Calculations on monoclinic Ca$_3$Y$_2$TaN$_6$ (space group C2/m) with r²SCAN yield a main component V$_{zz}$ of the EFG tensor at Y of 4.34 ×10²¹ V/m², a η$_Q$(Y) of 0.13, a main component V$_{zz}$ of the EFG tensor at Ta of -2.69 ×10²¹ V/m², a η$_Q$(Ta) of 0.10, an abs(C$_Q$) for Ta of 206 MHz and a frequency of the uppermost Ta NQR line of 44.2 MHz.
Calculations on LaAlIrO6 (space group P-31c) with r²SCAN yield a main component V$_{zz}$ of the EFG tensor at La of -12.2 ×10²¹ V/m², a η$_Q$(La) of 0.05, an abs(C$_Q$) for La of 60.8 MHz, a frequency of the uppermost La NQR line of 13.0 MHz, a main component V$_{zz}$ of the EFG tensor at Al of 0.23 ×10²¹ V/m² and a η$_Q$(Al) of 0.32.
Calculations on cubic Tl$_4$Pa$_3$SbO$_{12}$ (space group Im-3m) with r²SCAN yield a main component V$_{zz}$ of the EFG tensor at Tl of -3.77 ×10²¹ V/m², a η$_Q$(Tl) of 0.00, a main component V$_{zz}$ of the EFG tensor at Pa of 19.3 ×10²¹ V/m², a η$_Q$(Pa) of 0.00 and a main component V$_{zz}$ of the EFG tensor at Sb of 0.00 ×10²¹ V/m².
Calculations on C14H13N3O7Zn (space group P-1) with r²SCAN+rVV10 yield a main component V$_{zz}$ of the EFG tensor at Zn of 6.06 ×10²¹ V/m², a η$_Q$(Zn) of 0.16, an abs(C$_Q$) for Zn of 17.9 MHz and a frequency of the uppermost Zn NQR line of 5.33 MHz.